Simulation summary

compound & theory & remark & result \\
\hline
P6/mmm YSi$_2$(10$\bar{1}$0) deposited on Pnma SrRuO$_3$(010) & r2SCAN+rVV10 & - & W$_{sep}$ 3.28 J m⁻²; shortest interfacial contact distance 1.73 angstrom; contact potential across the interface -0.26 eV \\
Pbam Bi$_2$Al$_4$O$_9$(100) deposited on Fd$\bar{3}$m Ge(110) & r2SCAN+rVV10 & - & W$_{sep}$ 1.18 J m⁻²; shortest interfacial contact distance 1.83 angstrom; interfacial dipole shift -1.82 eV \\
I-42d CuInSe2(110) on F-43m YPtSb(110) & r2SCAN+rVV10 & - & W$_{sep}$ 1.18 J m⁻²; shortest interfacial contact distance 2.57 angstrom; interfacial dipole shift 0.950 eV \\
I4/mmm In(110) deposited on I$\bar{4}$2d ZnGeP$_2$(100) & r2SCAN+rVV10 & this method failed a lab check: work of separation & W$_{sep}$ 1.32 J m⁻² \\
Fm-3m NbN(100) on P63/mcm Hf5Al3N(10-10) & r2SCAN+rVV10 & - & W$_{sep}$ 2.63 J m⁻²; shortest interfacial contact distance 1.83 angstrom; contact potential across the interface -1.68 eV \\
Pnma SrZrO$_3$(001) deposited on Pbam PbZrO$_3$(100), fit 3 & r2SCAN+rVV10 & - & W$_{sep}$ 1.35 J m⁻²; shortest interfacial contact distance 2.02 angstrom; interfacial dipole shift 0.293 eV \\
P2$_1$2$_1$2$_1$ BaSiO$_3$(001) deposited on Cmc2$_1$ Si$_2$N$_2$O(110) & r2SCAN+rVV10 & - & W$_{sep}$ 1.50 J m⁻²; shortest interfacial contact distance 1.66 angstrom; interfacial dipole shift -1.80 eV \\
P63/mmc Ta3AlC2(0001) on Cmcm NbB(010) & r2SCAN+rVV10 & - & W$_{sep}$ 4.73 J m⁻²; shortest interfacial contact distance 2.70 angstrom; contact potential across the interface 0.96 eV \\
F-43m ZnSe(110) on F-43m CuBr(110) & r2SCAN+rVV10 & - & W$_{sep}$ 0.72 J m⁻²; shortest interfacial contact distance 2.32 angstrom; potential step due to the interface dipole -0.11 eV \\
P-3m1 Ta2C(10-10) on Ccce AuSn4(001) & r2SCAN+rVV10 & - & W$_{sep}$ 3.03 J m⁻²; shortest interfacial contact distance 2.36 angstrom; contact potential across the interface -0.43 eV \\
Pm$\bar{3}$m NdZn(100) deposited on I4/mmm Mn$_3$Ga(001) & r2SCAN+rVV10 & - & W$_{sep}$ 3.34 J m⁻²; shortest interfacial contact distance 2.52 angstrom; contact potential across the interface -0.0625 eV \\
Pm-3m NdCd(100) on P4/nmm SrTiN2(001) & r2SCAN+rVV10 & this method failed a lab check: work of separation & W$_{sep}$ 1.81 J m⁻² \\
Al-terminated V$_2$AlC(0001)–Al(001) interface & r2SCAN+rVV10 & this method failed its lab check & W$_{sep}$ 2.26 J m⁻²; min(W$_{sep}$, 2γ_metal) 2.26 J m⁻²; angle of contact 28 deg \\
NiSi$_2$(111)–CuAu(101) interface & r2SCAN+rVV10 & - & W$_{sep}$ 2.50 J m⁻²; min(W$_{sep}$, 2γ_metal) 2.50 J m⁻²; separation between the metal and substrate slabs 1.84 angstrom \\
Pm-3n Mo3Ga(111) on Fm-3m Cu(111), fit 3 & r2SCAN+rVV10 & - & W$_{sep}$ 3.58 J m⁻²; shortest interfacial contact distance 2.55 angstrom; contact potential across the interface -0.822 eV \\
P$\bar{3}$m1 SrMg$_2$Bi$_2$(0001) deposited on Fm$\bar{3}$m CaS(100) & r2SCAN+rVV10 & - & W$_{sep}$ 0.762 J m⁻²; shortest interfacial contact distance 2.56 angstrom; interfacial dipole shift 0.806 eV \\
P63/mmc NiSb(10-11) on R3m MoS2(0001) & r2SCAN+rVV10 & this method failed a lab check: work of separation & W$_{sep}$ 1.03 J m⁻² \\
RuAl(110) on LaAlO3(11−20) (rhombohedral perovskite structure) & r2SCAN+rVV10 & this method failed a lab check: a work of adhesion's change between two substrates & W$_{sep}$ 1.65 J m⁻²; min(W$_{sep}$, 2γ_metal) 1.65 J m⁻²; angle of contact 113 deg \\
P6$_2$22 NbGe$_2$(10$\bar{1}$0) deposited on Fm$\bar{3}$m PrH$_2$(110) & r2SCAN+rVV10 & - & W$_{sep}$ 2.09 J m⁻²; shortest interfacial contact distance 1.73 angstrom; contact potential across the interface 2.74 eV \\
I$\bar{4}$2d AgInTe$_2$(110) deposited on F$\bar{4}$3m AgI(110) & r2SCAN+rVV10 & - & W$_{sep}$ 0.53 J m⁻²; shortest interfacial contact distance 2.70 angstrom; potential step due to the interface dipole -0.33 eV \\
I4/mmm Ca$_4$As$_2$O(001) deposited on Pnna GeAsSe(001) & r2SCAN+rVV10 & - & W$_{sep}$ 0.48 J m⁻²; shortest interfacial contact distance 3.09 angstrom; interfacial dipole shift -0.81 eV \\
Im-3m W(110) on Pnma GdAlO3(100) & r2SCAN+rVV10 & this method failed a lab check: work of separation & W$_{sep}$ 1.88 J m⁻² \\
Cmcm TiSi$_2$(010) deposited on P2/c ScNbO$_4$(010) & r2SCAN+rVV10 & this method failed a lab check: work of separation & W$_{sep}$ 2.12 J m⁻² \\
Fdd2 Y3Ge5(011) on Pm-3m MgPd(100) & r2SCAN+rVV10 & - & W$_{sep}$ 2.78 J m⁻²; shortest interfacial contact distance 2.39 angstrom; contact potential across the interface -0.342 eV \\
Os(0001) on Nb-ended NbB2(0001) (aluminium diboride structure) & r2SCAN+rVV10 & - & W$_{sep}$ 6.20 J m⁻²; min(W$_{sep}$, 2γ_metal) 6.20 J m⁻²; angle of contact 45 deg; separation between the metal and substrate slabs 2.32 angstrom \\
Fd$\bar{3}$m Fe$_3$O$_4$(110) deposited on F$\bar{4}$3m InP(110) & r2SCAN+rVV10 & this method failed a lab check: work of separation & W$_{sep}$ 1.09 J m⁻² \\
Fm$\bar{3}$m Pt(100) deposited on Fm$\bar{3}$m NdTe(100) & r2SCAN+rVV10 & - & W$_{sep}$ 3.10 J m⁻²; shortest interfacial contact distance 2.60 angstrom; contact potential across the interface 2.74 eV \\
Cc BiScO$_3$(010) deposited on P4$_2$/mnm SnO$_2$(100) & r2SCAN+rVV10 & - & W$_{sep}$ 2.06 J m⁻²; shortest interfacial contact distance 2.04 angstrom \\
Au (111) [Fm-3m] on a Cs2PtCl6 (111) [Fm-3m] substrate, coincidence cell 2 & r2SCAN+rVV10 & this method failed a lab check: work of separation & W$_{sep}$ 0.410 J m⁻² \\
P$\bar{3}$m1 SnS$_2$(0001) deposited on P6$_3$mc MgTe(10$\bar{1}$0) & r2SCAN+rVV10 & - & W$_{sep}$ 0.157 J m⁻²; shortest interfacial contact distance 2.79 angstrom; interfacial dipole shift -0.449 eV \\
Pnma SrH$_2$(011) deposited on Fm$\bar{3}$m SrS(100) & r2SCAN+rVV10 & - & W$_{sep}$ 0.617 J m⁻²; shortest interfacial contact distance 2.46 angstrom; interfacial dipole shift 0.110 eV \\
P4/nmm CaHI(001) deposited on P$\bar{4}$m2 HgCdTe$_2$(001) [zincblende (100)] & r2SCAN+rVV10 & - & W$_{sep}$ 0.179 J m⁻²; shortest interfacial contact distance 3.84 angstrom; interfacial dipole shift -0.0961 eV \\